Ag₃Br₂Cl₆Cr (space group C2/m) / r2SCAN+U / magnetic moment: 0.00 μB/formula unit
Hf2MnNi2 (space group Immm) / SCAN (remark: another spin order may be lower) / net moment per formula unit: 3.69 μB
Mg4TlAs3 (space group P4/mmm) / r2SCAN / total magnetic moment: 0.00 μB per formula unit
Co5Al (space group Cmmm) / r2SCAN / magnetic moment per formula unit: 8.23 μB
NbO₅V (space group P4/nmm) / r2SCAN / total magnetic moment: 0.00 μB/formula unit
Li₂PdSe₂ (space group Immm) / PBE / net magnetic moment: 0.00 μB/formula unit
CoGaNiTi (space group F4̄3m) / HSE06 / total magnetic moment per formula unit: 2.0 μB
SSe₃Zn₄ (space group P4̄3m) / r2SCAN / net moment: 0.00 μB/formula unit
FeZn2 (space group I4/mmm) / r2SCAN / net magnetic moment: 2.63 μB per formula unit
Bi₄Pt₃Te₂ (space group P31m) / rev-vdW-DF2 / net magnetic moment: 0.00 μB/formula unit
TaRuPd4 (space group F-43m) / LDA (remark: another spin order may be lower) / total spin moment: 0.57 μB per formula unit
rutile-type O₂Os / B3LYP (remark: in its own antiferromagnetic order) / magnetic moment: 0.00 μB/formula unit